Calculated properties

DFT (PBE) predicts that spinel FeCr2S4 (Fd-3m) has a cell volume (Z = 8) of 971.1 Å³. PET-OMat-S (machine-learned potential) predicts that NiSi₄Zr (R3̄m, No. 166) has a cell volume V (hexagonal axes) of 285.8 Å³ and a number of formula units Z of 3. PET-OMat-S (machine-learned potential) predicts that Ag₄AuCuSn₄ (Pm, No. 6) has a volume of the conventional unit cell (10 atoms) of 219.8 Å³ and a volume per atom of 21.98 Å³. r2SCAN meta-GGA predicts that Ba₂Pd₃Zn₁₄ (R3̄m, No. 166) has a cell volume (hexagonal axes, Z = 3) of 999.2 Å³. MS2 gives C₂LuNi (Amm2, No. 38) a unit cell volume (Z = 2) of 90.96 Å³. r2SCAN meta-GGA predicts that CuTeTl (Pnma, No. 62) has a volume of the conventional unit cell (12 atoms) of 331.2 Å³ and a volume per atom of 27.60 Å³. PET-OMat-S (machine-learned potential) gives C₂GePb₃ (P3m1, No. 156) a unit cell volume (Z = 1) of 140.9 Å³ and a volume per atom of 23.48 Å³. r²SCAN+rVV10 predicts that Ba₉Bi₂Te₆ (P2₁/c, No. 14) has a cell volume V (Z = 4) of 3055 Å³ and a volume per atom of 44.92 Å³. DFT (PBEsol) gives Cd₂SSe (Pmc2₁, No. 26) a unit-cell volume (8 atoms) of 211.8 Å³. r2SCAN meta-GGA gives Bi₃PdSn₃ (I4mm, No. 107) a cell volume (14 atoms) of 375.5 Å³ and a volume per atom of 26.82 Å³. PBEsol+SOC gives half-Heusler PtSbSc (F4̄3m, No. 216) a conventional cell volume (Z = 4) of 251.2 Å³ and a volume per atom of 20.94 Å³. r²SCAN+SOC predicts that Ti2S (P63/mmc) has a conventional cell volume of 96.34 Å³ and a number of atoms in the cell of 6. r2SCAN meta-GGA predicts that NiCu5Al6 (Cmmm) has a unit cell volume of 303.8 Å³ and a number of formula units Z of 2. r2SCAN meta-GGA gives In₂Ti₂ZnZr (I4/mmm, No. 139) a unit cell volume (24 atoms) of 449.4 Å³. PET-OMat-S (machine-learned potential) gives CFeGaLa₂ (P4/mmm, No. 123) a unit cell volume of 106.6 Å³, a number of atoms in the cell of 5 and a volume per atom of 21.32 Å³. BEEF-vdW predicts that NaCuNb2S4 (R-3m) has a unit cell volume (hexagonal axes, Z = 3) of 439.0 Å³ and a volume per atom of 18.29 Å³. HISS gives hexagonal Gd2O3 (P-3m1) a unit cell volume of 70.67 Å³ and a number of formula units Z of 1. r²SCAN+rVV10 gives SrIr2As2 (I4/mmm) a unit cell volume (10 atoms) of 198.9 Å³ and a volume per atom of 19.89 Å³. PET-MAD-S 1.6 (machine-learned potential) gives Al₃As₅GaIn (Imm2, No. 44) a volume of the unit cell (20 atoms) of 478.7 Å³. r2SCAN meta-GGA predicts that CaGaInO₄ (P4₁22, No. 91) has a volume of the unit cell (Z = 4) of 353.4 Å³. HSEsol gives CsKLi4Se2S (P4/nmm) a unit-cell volume of 397.6 Å³, a number of formula units Z of 2 and a volume per atom of 22.09 Å³. r2SCAN meta-GGA predicts that FeGaSb₂ (I4̄2d, No. 122) has a cell volume V (16 atoms) of 448.0 Å³ and a volume per atom of 28.00 Å³. PET-OMAD-S (machine-learned potential) predicts that half-Heusler IrSbZr has a unit cell volume (12 atoms) of 249.5 Å³. r2SCAN meta-GGA predicts that K₂Mo₃O₁₂Th (C2/c, No. 15) has a unit-cell volume of 1112 Å³, a number of atoms in the cell of 72 and a volume per atom of 15.45 Å³. r²SCAN+rVV10 gives BeF₃K (Pnma, No. 62) a cell volume of 277.6 Å³ and a number of atoms in the cell of 20. BLYP predicts that Cu₂LaO₄Y (P3̄m1, No. 164) has a unit cell volume of 141.9 Å³ and a number of formula units Z of 1. MACE-MPA-0 (machine-learned potential) gives MoPd₆Zn (P4/mmm, No. 123) a unit-cell volume (8 atoms) of 121.3 Å³ and a volume per atom of 15.16 Å³. GFN1-xTB (tight binding) gives W4SeS7 (Cm) a unit cell volume of 414.3 Å³, a number of formula units Z of 2 and a volume per atom of 17.26 Å³. DFT-LDA gives CN₂Zn (I4̄2d, No. 122) a cell volume (Z = 8) of 401.0 Å³. r²SCAN+rVV10 gives AlO₈Te₂V (P2₁/c, No. 14) a unit cell volume of 608.2 Å³, a number of atoms in the cell of 48 and a volume per atom of 12.67 Å³. r2SCAN meta-GGA gives BMoSb (C2/m, No. 12) a cell volume of 207.2 Å³, a number of formula units Z of 4 and a volume per atom of 17.27 Å³. r2SCAN meta-GGA predicts that ClO₄Rb (P4/nbm, No. 125) has a conventional cell volume of 206.3 Å³, a number of atoms in the cell of 12 and a volume per atom of 17.19 Å³.